hexagonal ErHg₂ [#191], (10-11) surface plane
functional: r²SCAN
electron work function: 3.83 eV

VNi6Ge [P4/mmm], (111) surface
functional: r²SCAN
E_surf: 2.29 J/m^2

cubic LiCl (100)/cubic LaN (100) stack
functional: r2SCAN+rVV10 with HSE06 band edges
valence band discontinuity ΔE_v (positive if higher in LiCl): -3.21 eV
conduction band discontinuity ΔE_c (positive if higher in LiCl): 4.04 eV

tetragonal TaAs (001)/β-WP₂ (010) interface
functional: r2SCAN+rVV10
d_min (film–substrate): 2.41 angstrom

cubic PbSi₇C₈ [#216]
functional: GFN1-xTB (tight binding)
frequency of the lowest Γ-point optical mode (negative values denote imaginary frequencies): 125.3 cm-1

celestine (strontium sulfate), H interstitial, in the growth limit that most favours this defect
functional: r2SCAN with HSE06 band edges
defect formation energy at mid-gap: 2.25 eV

tetragonal TiSn₂O₄ [#135], In atom occupying a Sn lattice site
functional: r2SCAN with HSE06 band edges
number of unpaired electrons per defect of charge +1: 0.00
number of unpaired electrons per defect of charge 0: 1
number of unpaired electrons per defect of charge -1: 0.00

AgCu2Ga [P-6m2]
functional: PET-OMAD-S (machine-learned potential)
bulk elastic modulus: 121 GPa

monoclinic Y₂Ti₃Si₄ [#14], (001) surface plane, half a layer of Ti termination above Y
functional: r²SCAN
electron work function: 3.41 eV

MnPtAsO6 [C2/c]
functional: r2SCAN+U
volume dependence of the magnetic moment, ∂ln m/∂ln V: 1.02
B: 139 GPa

monoclinic SbAsO₃ [#14], atomically thin sheet, 1 monolayer
functional: HSE06+D3
energy of cleavage: 0.23 J/m^2

tetragonal AgCuSO₄ [#82]
functional: r²SCAN
median of the energy distribution of optical transitions: 9.181 eV

Pb4Te3I2 [C2/m]
functional: r2SCAN+rVV10
electron effective mass perpendicular to the ab plane: 0.22 m₀
electron effective mass along the b axis: 0.24 m₀
m_e*[100]: 0.65 m₀

hexagonal WMoTe₂Se₂ [#187], antisite W on the Mo sublattice, in the growth limit that most favours this defect
functional: r2SCAN+rVV10 with HSE06 band edges
E_form at the VBM (q = +2): 0.61 eV
E_form at the VBM (q = +1): 0.31 eV
E_form at the VBM (q = 0): 0.10 eV

tetragonal MgZnO₂ [#141], (001) surface plane, 8.5 Å thick film
functional: GGA-PBEsol
E_surf: 0.86 J/m^2

trigonal NaMgScBr₆ [#163]
functional: r2SCAN+rVV10 shifted to the HSE06 gap
static refractive index n(0): 1.86
ion-clamped dielectric constant: 3.45
refractive index at a wavelength of 589 nm: 1.91
long-wavelength refractive-index anisotropy: 0.019
birefringence at 589 nm: 0.021
Abbe coefficient: 25

orthorhombic Ba₄SeS₃ [#65]
functional: r2SCAN+rVV10
root-mean-square displacement of Ba along one axis at 298 K: 0.100 angstrom
root-mean-square displacement of Se along one axis at 298 K: 0.102 angstrom
root-mean-square displacement of S along one axis at 298 K: 0.106 angstrom

Hg3Mg3SSe5 [P3m1]
functional: TASK
average electron effective mass: 0.17 m₀

tetragonal MgMnRu₄Ga₂ [#123], at p = 5 GPa
functional: r2SCAN+rVV10
remark: doubtful
V/N: 13.3 Å^3/atom

chalcopyrite zinc silicon arsenide
functional: r²SCAN
Frohlich parameter (hole): 0.12
Fröhlich α for electrons: 0.14

tetragonal Sr₃Ti₂O₇ (001) covered by fcc Pt (100)
functional: r2SCAN+rVV10 with HSE06 band edges
remark: this method failed a lab check: a barrier's change between two metals on one substrate
Schottky barrier height for electrons: 0.599 eV
Schottky barrier height for holes: 2.85 eV

BaAl4O7 [Pmn21], at 300 K
functional: r²SCAN
wavenumber below which modes carry 50% of the heat in a polycrystal with 100 nm grains: 260 cm-1
wavenumber below which modes carry 90% of the heat in a polycrystal with 100 nm grains: 509 cm-1

monoclinic SrTeO₃·H₂O [#14], valence-band holes
functional: r2SCAN+SOC
remark: The holes are so heavy that they may hop rather than move in bands, which the calculation assumes
thermopower at 300 K for a doping level of 1e+18 cm⁻³: 701 uV/K
thermopower at 300 K for a doping level of 1e+19 cm⁻³: 503 uV/K
thermopower at 300 K for a doping level of 1e+20 cm⁻³: 306 uV/K
thermopower at 300 K for a doping level of 1e+21 cm⁻³: 118 uV/K

tetragonal TaMn₂FeC [#123]
functional: r2SCAN+SOC
spin contribution to the magnetization: 0.07 T

cubic CuNbF₆ [#225]
functional: GGA-PBEsol
remark: without LO-TO splitting
ω_max(Γ): 632 cm-1

rhombohedral Ca₃Si₉B₃₆C [#160]
functional: r²SCAN
largest longitudinal component of the piezoelectric stress tensor in any direction: 0.01 C m⁻²
longitudinal d_max: 0.0 pC/N
maximum piezoelectric strain constant in shear: 0.1 pC/N
magnitude of the hydrostatic piezoelectric coefficient d_h: 0.0 pC/N
maximum longitudinal piezoelectric voltage coefficient g_33*: 0.4 mV m/N
maximum k_t²: 0.0 %

hexagonal LaAuSn [#194]
functional: r²SCAN
(V_xx − V_yy)/V_zz at the La site: 0.00
EFG V_zz (Sn): -8.89 ×10²¹ V/m²
(V_xx − V_yy)/V_zz at the Sn site: 0.00

monoclinic Cs₃ScU₂Te₆ [#12]
functional: r2SCAN+rVV10
effective mass of holes in the b direction: 4.5 m₀
effective hole mass parallel to a: 4.5 m₀

cubic AcSCl [#216], +0.5% (111) biaxial strain
functional: r²SCAN
frequency of the lowest Γ-point optical mode (negative values denote imaginary frequencies): 149.1 cm-1
average electronic part of the relative permittivity: 4.318
direction-averaged n(0): 2.078
refractive index difference n_e − n_o: 0.001

orthorhombic barium metaniobate [#20]
functional: r²SCAN
isochoric specific heat capacity (298 K): 0.415 J g⁻¹ K⁻¹

TaAl₃/AlN (10-10) interface
functional: r2SCAN with HSE06 band edges
remark: this method failed its lab check
Schottky barrier height for electrons: 2.46 eV
Schottky barrier height for holes: 3.14 eV

monoclinic Ba₂AgUO₆ [#12]
functional: r²SCAN
average spin moment m_s per Ag site including the moments it induces: 1 μB